Ba2FeSe3 [Pnma, no. 62]
functional: r2SCAN+rVV10
E_form: -1.72 eV atom⁻¹

Ba4(HF2)(PF6)3F4 [P-1, no. 2]
functional: HSE06 hybrid DFT
calculated energy gap: 8.54 eV

La2Ni4AuSi3 [P-4m2, no. 115]
functional: r2SCAN meta-GGA
La-5d N(EF) per eV per La atom: 0.72
La-4f N(EF) per eV per La atom: 0.084
Ni-3d N(EF) per eV per Ni atom: 0.68
Au-5d N(EF) per eV per Au atom: 0.18
Si-3p N(EF) per eV per Si atom: 0.56

NiV3O8 [C2, no. 5]
functional: r2SCAN+U and HSE06
maximum longitudinal piezoelectric coefficient e33*: 0.16 C/m2
highest electromechanical coupling constant K² (thickness mode): 3.1 %
k²_max (thickness-shear mode): 5.3 %

Er3RhB4 [Pmmm]
functional: r2SCAN meta-GGA
remark: 4f levels left out
calculated energy gap: 0.00 eV

awaruite (FeNi3)
functional: r2SCAN meta-GGA
reflectance at 450 nm: 65 %
reflectance at 550 nm: 67 %
reflectance at 633 nm: 70 %
reflectance at 650 nm: 70 %

PdO2 [Pnnm], (010) surface, ending in half a plane of O over Pd, 2 O and Pd
functional: r2SCAN meta-GGA
scalar surface stress ½ Tr f (positive if tensile): 1.2 N/m

GaS [R-3m, no. 166], Cl_S center
functional: r2SCAN+rVV10 with HSE06 band edges
zero-phonon energy for hole capture at a centre of charge -1: 1.51 eV
Franck–Condon relaxation energy on hole trapping by the -1 charge state: 0.67 eV
mean phonon energy Eph for capture of a hole by the -1 charge state: 20 meV
lower bound on the Huang–Rhys factor S for hole capture in charge state -1: 33.1
classical barrier for nonradiative hole capture in charge state -1: 0.26 eV
emission peak energy for radiative hole capture in charge state -1: 0.84 eV